Q: What does r2SCAN meta-GGA give for Ta2TiC2 (space group #15)?
A: The average Bader charge of Ti is 1.53 e, the average Bader charge of Ta is 1.30 e and the average Bader charge of C is -2.07 e.

Q: What does r²SCAN+rVV10 give for MgBi2Se4 (space group #166)?
A: The average Bader charge of Bi is 1.12 e, the average Bader charge of Mg is 1.67 e and the average Bader charge of Se is -0.98 e.